r2SCAN+rVV10 gives tetragonal PbBiSe2F (P4/nmm) a unit cell volume (Z = 2) of 247.1 Å³. DFT-PBEsol gives titanium aluminum carbide 312 MAX phase a unit cell volume (Z = 2) of 149.2 Å³. DFT-PBE predicts that tetragonal Ta2NbC3 (I4/mmm) has a unit cell volume (12 atoms) of 134.9 Å³. PET-OMat-S (machine-learned potential) predicts that tetragonal CoPt5Si3 (I-4m2) has a unit cell volume (Z = 2) of 272.2 Å³. DFT-r2SCAN gives B2 LuAu (Pm-3m) a unit cell volume (Z = 1) of 43.00 Å³. rev-vdW-DF2 predicts that trigonal Ga2SeS (P-3m1) has a unit cell volume of 187.1 Å³, a number of formula units Z of 2 and a volume per atom of 23.38 Å³. DFT-r2SCAN gives monoclinic ordered Cs0.5Li0.5AsO3 (C2) a unit cell volume of 362.0 Å³ and a number of atoms in the cell of 20. r2SCAN+U gives NiFe2PdO6 (R3) a unit cell volume (hexagonal axes, 30 atoms) of 307.5 Å³ and a volume per atom of 10.25 Å³. DFT-r2SCAN gives cubic ZrFePo (F-43m) a unit cell volume (12 atoms) of 238.4 Å³ and a volume per atom of 19.87 Å³. DFT-PBEsol gives AlBiTe (Pnma) (remark: doubtful: it relaxed to a cell whose proportions differ from the given one's by over 8%) a unit cell volume of 366.4 Å³ and a number of formula units Z of 4. DFT-r2SCAN predicts that orthorhombic Ba3B17O4 (Pmn21) has a unit cell volume (Z = 4) of 1014 Å³. DFT-PBE gives orthorhombic MoGa2B2 (Imm2) a unit cell volume of 127.7 Å³ and a number of formula units Z of 2. DFT-r2SCAN predicts that tetragonal Ta2AsPO10 (P-4m2) has a unit cell volume (14 atoms) of 172.4 Å³. r2SCAN+rVV10 gives triclinic Sb2S6O21 (P-1) a unit cell volume of 765.0 Å³, a number of atoms in the cell of 58 and a volume per atom of 13.19 Å³. DFT-HSE06 gives monoclinic Ba3Te (C2/m) a unit cell volume of 472.6 Å³ and a number of formula units Z of 2. DFT-r2SCAN gives V2F9 (P1) a unit cell volume of 141.5 Å³, a number of formula units Z of 1 and a volume per atom of 12.86 Å³.